Simulation summary

Compound; Symmetry; System; Method; Remark; Result; measured
TlRbSiTe₂S; C2/m, #12; -; DFT-HSE06; -; calculated bandgap 2.23 eV; -
GaPt₂Pd₈; C2/m, #12; -; DFT-r2SCAN; -; "small-sphere absorption in water over the 400–700 nm range 15 μm²/μm³; small-sphere absorption in water over the 700–1350 nm range 2.7 μm²/μm³"; -
PrAsSe; P4/nmm; -; DFT-r2SCAN; -; "imaginary dielectric function ε_2 (interband only) at 3 eV 3.7; imaginary dielectric function ε_2 (interband only) at 5 eV 12"; -
BiInO₄; Cmcm, #63; -; DFT-PBEsol; -; atomic volume 15.3 Å3/atom; -
CrLu₂SbO₇; P4₁22, #91; -; r2SCAN+U; -; "G 112 GPa; elastic modulus (E) 281 GPa"; -
Rh₂Ta(001) surface; Cmcm, #63; 9.7-Å-thick slab; DFT-r2SCAN; -; DOS within ~0.2 eV of E_F 0.648 states/eV per atom; -
phosphoryl nitride; C2, #5; -; DD-r2SCANH; -; calculated bandgap 6.57 eV; -
IrO₂(100) (P4₂/mnm)/Pd₃B(001) (Pnma); -; -; r2SCAN+rVV10; -; "work of separation 2.69 J/m²; shortest nearest-neighbor distance across the interface 1.35 angstrom; contact potential difference Φ(IrO₂) − Φ(Pd₃B) 1.12 eV"; -
VNiPt4; Cmmm; -; DFT-r2SCAN; -; "mean V Bader volume 8.5 Å^3; mean Ni Bader volume 10.0 Å^3; mean Pt Bader volume 16.5 Å^3"; -
NpCuSr₂O₆; C2/m, #12; -; r2SCAN shifted to the HSE06 gap; -; "static refractive index n(0) 2.15; electronic dielectric constant 4.63; refractive index n (λ = 589 nm) 2.24; long-wavelength birefringence 0.121; birefringence value (Δn) at λ = 589 nm 0.168; Abbe number (ν_d) 17"; -
SnTi₂; P6₃/mmc, #194; at T = 600 K; DFT-r2SCAN; -; "cubic anharmonicity of the forces at classical thermal amplitudes as a percentage of the harmonic term 20; four-phonon percentage of the total scattering rate of heat-carrying phonons 12; tunnelling contribution as a percentage of thermal conductivity 2"; -
Ga₃Ir₄Ti; Pmma, #51; -; DFT-r2SCAN; -; "mean Ti Bader volume 8.5 Å^3; mean Ir Bader volume 18.5 Å^3; mean Ga Bader volume 10.2 Å^3"; -
BiSn₂In; P4/mmm, #123; -; r2SCAN+rVV10; -; "G 6.7 GPa; elastic modulus (E) 19.2 GPa; transverse contraction ratio 0.44; density 8.34 g/cm^3; B 51.3 GPa; universal elastic anisotropy index 5.6"; -
PdSb₂O₄; P4/ncc, #130; -; DFT-r2SCAN; -; "number of electrons in occupied 2p states per O atom 5.0; occupied O 2p band centre relative to E_F -5.41 eV"; -
Zn₃CaO₄; Cm, #8; O self-interstitial, at the defect's most favorable μ limit; r2SCAN with HSE06 band edges; further charges may be stable; "formation energy in the 0 charge state with the Fermi level at the valence band maximum 1.72 eV; formation energy in the -1 charge state with the Fermi level at the valence band maximum 4.12 eV; formation energy in the -2 charge state with the Fermi level at the valence band maximum 6.41 eV"; -
BiLa₃O₆; R3̄, #148; hole carriers; r2SCAN+SOC; -; "Seebeck coefficient at 900 K and a carrier concentration of 1e+18 cm⁻³ 740 μV K⁻¹; Seebeck coefficient at 900 K and a carrier concentration of 1e+19 cm⁻³ 542 μV K⁻¹; Seebeck coefficient at 900 K and a carrier concentration of 1e+20 cm⁻³ 343 μV K⁻¹; Seebeck coefficient at 900 K and a carrier concentration of 1e+21 cm⁻³ 133 μV K⁻¹"; -
Co₂NiCaO₆; Cmcm, #63; -; Boltzmann equation in the hybrid HSE06; -; "proportion of lattice thermal conductivity due to interband phonon tunnelling at 300 K (Boltzmann transport, HSE06) 1.00 %; lattice thermal conductivity anisotropy ratio κ_max/κ_min at 300 K (BTE, HSE06) 6.64; κ_L along the lowest-κ direction at 300 K (HSE06, BTE) 8.67 W m-1 K-1; mean relative phonon linewidth at 300 K (BTE, HSE06) 0.40 %; HSE06 lattice thermal conductivity κ_lat at 300 K, averaged over x, y and z 38.9 W m-1 K-1"; -
As₂Po; P3̄m1, #164; -; r2SCAN+rVV10; -; D(E_F) with spin-orbit interaction 0.09 per eV per atom; -
amorphous Si₀.₉Mg₀.₁O₁.₄₇₈N₀.₂₈₁; -; -; r2SCAN+rVV10; a learned potential made the glass; "harmonic vibrational heat capacity per unit mass at 100 K 0.242 J/(g K); harmonic vibrational heat capacity per unit mass at 150 K 0.397 J/(g K); harmonic vibrational heat capacity per unit mass at 200 K 0.530 J/(g K); harmonic vibrational heat capacity per unit mass at 250 K 0.643 J/(g K); harmonic vibrational heat capacity per unit mass at 300 K 0.737 J/(g K); harmonic vibrational heat capacity per unit mass at 400 K 0.880 J/(g K)"; -
Bi₆O₈S(011̄2) surface; R3̄, #148; BiO-terminated, with O beneath, from the bulk band edges; DFT-HSE06; -; surface EA 2.26 eV; -
Au(001) on rutile-type SnO₂(100); -; -; r2SCAN+rVV10; this method failed a lab check: a work of adhesion's change between two substrates; "work of separation 0.79 J/m²; effective work of adhesion min(W_sep, 2γ_metal) 0.79 J/m²; contact angle 116 degrees"; -
IrRuMg₄Ge₂; P6̄m2, #187; -; DFT-r2SCAN; -; "number of electrons in occupied 4p states per Ge atom 3.4; occupied Ge 4p band centre relative to E_F -3.48 eV"; -
C14H12N2O; P-1; -; r2SCAN+rVV10 shifted to the HSE06 gap; -; "static refractive index n(0) 1.81; electronic dielectric constant 3.28; refractive index n (λ = 589 nm) 1.88; long-wavelength birefringence 0.366; birefringence value (Δn) at λ = 589 nm 0.452; Abbe number (ν_d) 13"; -
InSiSe₃; P3̄1m, #162; -; optB86b-vdW; -; "interlayer sliding barrier 1.48 meV/Å²; sliding barrier ΔE_slide (larger value if there are two inequivalent gaps) 1.48 meV/Å²"; -
Bi₂SnSc₆Te₃; C2/m, #12; -; r2SCAN+rVV10; -; "bare plasma frequency ω_pl 3.50 eV; √⟨v_F²⟩ 5.70 ×10⁵ m/s; figure of merit ρ_0λ 23.7 ×10⁻¹⁶ Ω m²; ħω_p,min 3.40 eV; largest principal plasma frequency 3.60 eV; electrical resistivity times electron mean free path (ρ·λ) for transport along the best axis 23.3 ×10⁻¹⁶ Ω m²"; -
Ti2WMoS2Se6; Pmm2; +2% biaxial strain in the (010) plane; r2SCAN+D3(BJ); -; lowest optical phonon frequency at Γ (imaginary shown as negative) 22.42 1/cm; -
Fe2Pd3CuAl6; P-3m1; -; DFT-r2SCAN; -; magnetic moment per atom 0.00 μ_B/atom; -
AlSc₃O₆; R3̄, #148; -; HSE06+BSE; -; "exciton binding energy (lowest direct state) 0.793 eV; E_opt (first bright exciton) 5.563 eV; refractive index at λ = 589 nm from the Bethe–Salpeter equation 2.049"; -
Ga₃LiK₂F₁₂; R3̄m, #166; -; r2SCAN+SOC; -; "hole-band spin splitting 0.00 meV; valence-band spin-splitting coefficient α 0.00 eV Å; conduction-electron spin splitting 0.00 meV; conduction-band spin-splitting coefficient α 0.00 eV Å"; -
ZnCa₅O₆; C2/m, #12; hole carriers; r2SCAN+SOC; -; "Seebeck coefficient at 300 K and a carrier concentration of 1e+18 cm⁻³ 815 μV K⁻¹; Seebeck coefficient at 300 K and a carrier concentration of 1e+19 cm⁻³ 617 μV K⁻¹; Seebeck coefficient at 300 K and a carrier concentration of 1e+20 cm⁻³ 420 μV K⁻¹; Seebeck coefficient at 300 K and a carrier concentration of 1e+21 cm⁻³ 229 μV K⁻¹"; -
nickel(II) niobate; Cmmm, #65; -; DFT-HSE06; not the ground state; calculated bandgap 2.69 eV; NiNb2O6 (columbite-type orthorhombic, Pbcn): band gap = 2.2 eV
AlPtSm; Pnma, #62; -; DFT-r2SCAN; -; "unscreened Drude ħω_p 3.34 eV; minimum Drude plasma frequency over polarization directions 2.68 eV; lowest plasmon energy 14.82 eV; negative of the ratio of the real to the imaginary part of the permittivity at 633 nm 0.15; solar energy absorption of an opaque layer 41 %; visible light transmission (VLT) through a 10 nm film 29 %"; -